r2SCAN+rVV10 run on Tl2SeO3 (C2/m) finished: mean atoms-in-molecules (AIM) basin volume for Tl = 29.2 Å3, mean atoms-in-molecules (AIM) basin volume for Se = 16.9 Å3, mean atoms-in-molecules (AIM) basin volume for O = 15.4 Å3
r2SCAN+rVV10 run on caesium silver bismuth chloride double perovskite finished: mean atoms-in-molecules (AIM) basin volume for Cs = 39.2 Å3, mean atoms-in-molecules (AIM) basin volume for Ag = 18.0 Å3, mean atoms-in-molecules (AIM) basin volume for Bi = 19.8 Å3, mean atoms-in-molecules (AIM) basin volume for Cl = 31.9 Å3
r2SCAN meta-GGA run on GaAu₄Cu₄ (No. 139) finished: mean atoms-in-molecules (AIM) basin volume for Cu = 11.8 Å3, mean atoms-in-molecules (AIM) basin volume for Au = 18.5 Å3, mean atoms-in-molecules (AIM) basin volume for Ga = 11.6 Å3
r2SCAN+rVV10 run on C32H36N8O2Tl2 (P-1) finished: mean atoms-in-molecules (AIM) basin volume for Tl = 21.1 Å3, mean atoms-in-molecules (AIM) basin volume for C = 10.8 Å3, mean atoms-in-molecules (AIM) basin volume for O = 16.4 Å3, mean atoms-in-molecules (AIM) basin volume for N = 13.3 Å3, mean atoms-in-molecules (AIM) basin volume for H = 6.3 Å3
r2SCAN meta-GGA run on SnIn₂Rh₂ (No. 127) finished: mean atoms-in-molecules (AIM) basin volume for Rh = 19.1 Å3, mean atoms-in-molecules (AIM) basin volume for In = 17.4 Å3, mean atoms-in-molecules (AIM) basin volume for Sn = 20.4 Å3
r2SCAN meta-GGA run on ScMg₂PN₄ (No. 31) finished: mean atoms-in-molecules (AIM) basin volume for Mg = 5.2 Å3, mean atoms-in-molecules (AIM) basin volume for Sc = 10.0 Å3, mean atoms-in-molecules (AIM) basin volume for P = 3.7 Å3, mean atoms-in-molecules (AIM) basin volume for N = 17.4 Å3
r2SCAN+U+rVV10 run on Al₂FeI₈ (No. 12) finished: mean atoms-in-molecules (AIM) basin volume for Fe = 13.4 Å3, mean atoms-in-molecules (AIM) basin volume for Al = 6.8 Å3, mean atoms-in-molecules (AIM) basin volume for I = 49.3 Å3
r2SCAN meta-GGA run on HfZr2Ru5B2 (P4/mbm) finished: mean atoms-in-molecules (AIM) basin volume for Hf = 12.4 Å3, mean atoms-in-molecules (AIM) basin volume for Zr = 12.7 Å3, mean atoms-in-molecules (AIM) basin volume for Ru = 17.4 Å3, mean atoms-in-molecules (AIM) basin volume for B = 7.9 Å3
r2SCAN+rVV10 run on C₉H₁₀CuN₆O (No. 2) finished: mean atoms-in-molecules (AIM) basin volume for Cu = 10.6 Å3, mean atoms-in-molecules (AIM) basin volume for C = 9.4 Å3, mean atoms-in-molecules (AIM) basin volume for O = 15.8 Å3, mean atoms-in-molecules (AIM) basin volume for N = 13.5 Å3, mean atoms-in-molecules (AIM) basin volume for H = 6.3 Å3
r2SCAN meta-GGA run on Pd₃ZrSc (No. 12) finished: mean atoms-in-molecules (AIM) basin volume for Sc = 10.7 Å3, mean atoms-in-molecules (AIM) basin volume for Zr = 13.8 Å3, mean atoms-in-molecules (AIM) basin volume for Pd = 20.7 Å3
r2SCAN+U run on NbNpO₄ (No. 15) finished: mean atoms-in-molecules (AIM) basin volume for Np = 17.6 Å3, mean atoms-in-molecules (AIM) basin volume for Nb = 9.8 Å3, mean atoms-in-molecules (AIM) basin volume for O = 13.3 Å3
r2SCAN meta-GGA run on CaBa₈B₆N₁₂ (No. 221) finished: mean atoms-in-molecules (AIM) basin volume for Ba = 25.3 Å3, mean atoms-in-molecules (AIM) basin volume for Ca = 12.8 Å3, mean atoms-in-molecules (AIM) basin volume for B = 4.0 Å3, mean atoms-in-molecules (AIM) basin volume for N = 21.4 Å3